Simulation summary

DFT-r2SCAN predicts that C hopping between interstitial positions in GaP (neutral) has a migration barrier in all three dimensions of 0.81 eV. DFT-r2SCAN gives Li hopping between interstitial positions in bulk 2H-WS₂ (+1 charge state) (remark: this method missed its lab check) a migration energy within the (0 0 1) plane of 0.54 eV. DFT-r2SCAN gives vacancy-mediated P diffusion on the As sublattice in zinc blende BAs (+1 charge state) (remark: r2SCAN's barrier changed by +0.53 eV from the smaller supercell to the larger, so it may not be converged in the cell's size; The final single points moved r2SCAN's barrier by -0.16 eV, so it depends on the k-points, or on which electronic state a run finds; In r2SCAN the search met a form with two or more host atoms on other elements' sites, 4.3 eV under the path's top; In r2SCAN a state with 2 unpaired electrons is lower at the lowest form or the saddle, and no path was calculated in it) a migration barrier in all three dimensions of 5.91 eV. RPA+ on r2SCAN's orbitals predicts that vacancy-mediated N diffusion on the O sublattice in zircon-type HfSiO₄ (+1 charge state) (remark: In r2SCAN a form with the empty site further from the guest, or the host further rearranged, lies up to 0.4 eV below the lowest compact form; this method missed its lab check) has a diffusion barrier along [1 0 0] of 2.24 eV. DFT-r2SCAN gives Ar hopping between interstitial positions in hexagonal La₂O₃ (neutral) a migration barrier within the (0 0 1) plane of 0.78 eV and an upper-bound estimate of the three-dimensional migration energy barrier of 2.40 eV. DFT-r2SCAN predicts that vacancy-mediated Sc diffusion on the Ga sublattice in GaN (-3 charge state) has a migration barrier within the (0 0 1) plane of 2.25 eV, a highest saddle-point energy for solute jumps of 1.57 eV and an upper-bound estimate of the three-dimensional migration energy barrier of 2.35 eV. RPA+ on HSE06's orbitals gives Cd migration by the vacancy mechanism in ZnTe (zinc-blende, on Zn's site, paired with a vacancy of Zn, charge -2) (remark: this method missed its lab check) a migration energy for three-dimensional diffusion of 1.35 eV. DFT-r2SCAN gives As migration by the interstitial mechanism in Y2O3 (Ia-3) (bixbyite, charge +3) a migration barrier in all three dimensions of 2.00 eV.